{"compound": "AuHg2", "space_group": "P6_3/mmc, No. 194", "system": "(11-22) slab, another cut", "method": "r2SCAN+rVV10", "remark": "perhaps lowered by a distortion", "surface energy [J/m2]": 0.51}
{"compound": "V2MoO6", "space_group": "P42/mnm", "system": "(101) surface, 8.1 Å film", "method": "WC", "remark": "doubtful: it includes the strain energy of another functional's geometry", "surface energy [J/m2]": 1.24}
{"compound": "Fe2Co3", "space_group": "R-3m, No. 166", "system": "(0001) slab, 8.1 Å film", "method": "EAM (force field)", "surface energy [J/m2]": 2.27}
{"compound": "MnZn2", "space_group": "Fd-3m, No. 227", "system": "(110) slab", "method": "r²SCAN", "surface energy [J/m2]": 1.36}
{"compound": "Ba3Y2Si3O12", "space_group": "Ia-3d, No. 230", "system": "(211) slab", "method": "r²SCAN", "remark": "may be polar", "surface energy [J/m2]": 1.38}
{"compound": "SrCrF6", "space_group": "C2/m, No. 12", "system": "(100) slab, outermost layer F, subsurface 2 F", "method": "r2SCAN+U", "surface energy [J/m2]": 0.49}
{"compound": "BaCaZnP2", "space_group": "Cmc2_1, No. 36", "system": "(100) slab, 8.3 Å film", "method": "optB88-vdW", "remark": "doubtful: it includes the strain energy of another functional's geometry", "surface energy [J/m2]": 0.99}
{"compound": "BeGaB3O7", "space_group": "P2_1/m, No. 11", "system": "(001) slab", "method": "r²SCAN", "surface energy [J/m2]": 1.13}
{"compound": "orthorhombic MgSnN2", "system": "(120) slab", "method": "r2SCAN+rVV10", "surface energy [J/m2]": 1.92}
{"compound": "In2Al3BiSb4", "space_group": "R3m", "system": "(10-11) surface", "method": "r2SCAN+rVV10", "surface energy [J/m2]": 0.76}
{"compound": "trigonal LaF3", "system": "(0001) slab, outermost layer 3 F, subsurface F", "method": "r²SCAN", "surface energy [J/m2]": 0.57}
{"compound": "TaS2", "space_group": "P6_3/mmc, No. 194", "system": "(0001) slab, outermost layer S, subsurface Ta", "method": "r2SCAN+rVV10", "surface energy [J/m2]": 0.12}
{"compound": "BeAlB", "space_group": "F-43m, No. 216", "system": "(111) slab", "method": "r²SCAN", "surface energy [J/m2]": 1.62}
{"compound": "HfTa2O6", "space_group": "P4_2/mnm, No. 136", "system": "(100) slab", "method": "r²SCAN", "surface energy [J/m2]": 0.93}
{"compound": "CsAg3Se2", "space_group": "C2/m", "system": "(100) surface, 22.8 Å film", "method": "r2SCAN+rVV10", "surface energy [J/m2]": 0.59}
{"compound": "Cu3Ge2Ta2O12", "space_group": "Pn-3", "system": "(211) surface", "method": "r2SCAN+U", "remark": "may be polar", "surface energy [J/m2]": 1.55}
{"compound": "Si4C3", "space_group": "I2_13, No. 199", "system": "(111) slab", "method": "r²SCAN", "remark": "may be polar", "surface energy [J/m2]": 2.31}
{"compound": "MoZn5", "space_group": "Immm, No. 71", "system": "(103) slab", "method": "r²SCAN", "surface energy [J/m2]": 1.50}
{"compound": "ZnSiAs2", "space_group": "P-4m2, No. 115", "system": "(112) slab", "method": "r²SCAN", "surface energy [J/m2]": 0.70}
{"compound": "LuZrHgIn5", "space_group": "P4/mmm", "system": "(112) surface", "method": "r²SCAN", "surface energy [J/m2]": 0.69}
{"compound": "Ca5MgIn4", "space_group": "P4/mmm", "system": "(110) surface, ending in Ca5MgIn4 over Ca5MgIn4", "method": "r²SCAN", "surface energy [J/m2]": 0.68}
{"compound": "Cd2SnSiP4", "space_group": "I-4, No. 82", "system": "(102) slab", "method": "r²SCAN", "surface energy [J/m2]": 0.77}
{"compound": "Sr5Si7", "space_group": "P-62m, No. 189", "system": "(30-32) slab", "method": "r2SCAN+rVV10", "surface energy [J/m2]": 0.79}
{"compound": "Ta2Nb", "space_group": "I4/mmm", "system": "(100) surface, 11.5 Å film", "method": "HISS+SOC", "remark": "doubtful: it includes the strain energy of another functional's geometry", "surface energy [J/m2]": 2.66}
{"compound": "10H-ZnS", "system": "(21-30) slab, outermost layer ZnS (out of Zn3S3), subsurface half a layer of Zn4S4, Zn2S2 (out of Zn3S3) and Zn3S3", "method": "r²SCAN", "surface energy [J/m2]": 0.67}
{"compound": "Mg7Pt2Au2", "space_group": "Imm2", "system": "(100) surface", "method": "r²SCAN", "surface energy [J/m2]": 1.10}
{"compound": "Ca2NiSn2", "space_group": "C2/m, No. 12", "system": "(001) slab, outermost layer Ca, subsurface Sn", "method": "r²SCAN", "surface energy [J/m2]": 0.77}
{"compound": "CdZn2Te3", "space_group": "Cc, No. 9", "system": "(33-1) slab", "method": "r2SCAN+rVV10", "surface energy [J/m2]": 0.41}
{"compound": "Gd2Al3", "space_group": "Fdd2, No. 43", "system": "(311) slab", "method": "r²SCAN", "surface energy [J/m2]": 1.25}
{"compound": "Tb2InGe2", "space_group": "P4/mbm, No. 127", "system": "(221) slab", "method": "r²SCAN", "surface energy [J/m2]": 0.98}
{"compound": "FeAsS", "space_group": "P21/c", "system": "(010) surface, no spin", "method": "r2SCAN+rVV10", "surface energy [J/m2]": 1.57}
{"compound": "Sn3AsTe2", "space_group": "I4/mmm", "system": "(110) surface, 6.1 Å film", "method": "MACE-MPA-0 (machine-learned potential)", "surface energy [J/m2]": 0.13}